Simulation summary

We ran r2SCAN+rVV10 on In4SnSe8 (R3m, rhombohedral) and found that its volume of the conventional unit cell (hexagonal axes) is 1051 Å³ and its number of atoms in the cell is 39.
When Co3Pd (Pm-3m, cubic) is calculated with MEAM (force field), the volume of the conventional unit cell is 49.29 Å³, the number of atoms in the cell is 4 and the volume per atom is 12.32 Å³.
We ran DFT-r2SCAN on Ni2Cd3Si (Fd-3m, cubic) and found that its volume of the conventional unit cell is 1452 Å³ and its number of formula units Z is 16.
We ran PBE+D3(BJ) on CuCl2 (P4/mmm, tetragonal) and found that its volume of the conventional unit cell (Z = 1) is 74.73 Å³.
When AgAlS2 (P-4m2, tetragonal) is calculated with DFT-HSE06, the volume of the conventional unit cell is 85.41 Å³ and the number of formula units Z is 1.
When MgB (R-3m, rhombohedral) is calculated with DFT-r2SCAN, the volume of the conventional unit cell (hexagonal axes) is 150.9 Å³, the number of atoms in the cell is 12 and the volume per atom is 12.58 Å³.
We ran r2SCAN+rVV10 on PaCl4F (I4/m, tetragonal) and found that its volume of the conventional unit cell is 332.8 Å³ and its number of formula units Z is 2.
We ran DFT-r2SCAN on CaTi2O5 (Pmmn) and found that its volume of the conventional unit cell (Z = 2) is 205.1 Å³.
When CsCl-type AgCd is calculated with RPBE, the volume of the conventional unit cell is 40.86 Å³, the number of atoms in the cell is 2 and the volume per atom is 20.43 Å³.
We ran DFT-r2SCAN on TaRu (P4/nmm, tetragonal) and found that its volume of the conventional unit cell (4 atoms) is 64.06 Å³.
We ran MACE-MPA-0 (machine-learned potential) on SrIn5 (Cmmm, orthorhombic) and found that its volume of the conventional unit cell (12 atoms) is 340.7 Å³.
We ran DFT-r2SCAN on Sr2GdBiO6 (P21/c) and found that its volume of the conventional unit cell (20 atoms) is 302.4 Å³.
We ran r2SCAN+U on PtCrSbO6 (P42nm) and found that its volume of the conventional unit cell (18 atoms) is 195.1 Å³.
When FeCo4Pd3B8 (P1, triclinic) is calculated with PET-OMat-S (machine-learned potential), the volume of the conventional unit cell (16 atoms) is 141.0 Å³.
We ran PET-MAD-S 1.6 (machine-learned potential) on MgLa4Zn (P4/mmm, tetragonal) and found that its volume of the conventional unit cell (6 atoms) is 187.0 Å³ and its volume per atom is 31.17 Å³.
When Mn6ZnGeN2 (P4/mmm, tetragonal) is calculated with DFT (LDA), the volume of the conventional unit cell (Z = 1) is 100.3 Å³.
We ran DFT-r2SCAN on Cu6NiAl7Te14 (P-4m2, tetragonal) and found that its volume of the conventional unit cell is 763.0 Å³ and its number of atoms in the cell is 28.
When LiCr3Fe2O8 (R3m, rhombohedral) is calculated with PBE+U, the volume of the conventional unit cell (hexagonal axes, Z = 3) is 451.1 Å³.
We ran r2SCAN+rVV10 on MgAl2Sb2Te (Imm2, orthorhombic) and found that its volume of the conventional unit cell (Z = 2) is 367.1 Å³.
When HfSi5C6 (P3m1) is calculated with GFN1-xTB (tight binding), the volume of the conventional unit cell is 145.2 Å³ and the number of atoms in the cell is 12.
We ran MACE-MPA-0 (machine-learned potential) on B2Nb2SO7 (Cm, monoclinic) and found that its volume of the conventional unit cell is 260.9 Å³, its number of formula units Z is 2 and its volume per atom is 10.87 Å³.
We ran DFT-HSE06 on LuY2O4F (R-3m, rhombohedral) and found that its volume of the conventional unit cell (hexagonal axes) is 329.3 Å³ and its number of formula units Z is 3.
We ran DFT-r2SCAN on CsRb2MgBr5 (Immm, orthorhombic) and found that its volume of the conventional unit cell (18 atoms) is 672.0 Å³.
We ran DFT-r2SCAN on HfNb2C2 (R-3m) and found that its volume of the conventional unit cell (hexagonal axes) is 201.9 Å³, its number of formula units Z is 3 and its volume per atom is 13.46 Å³.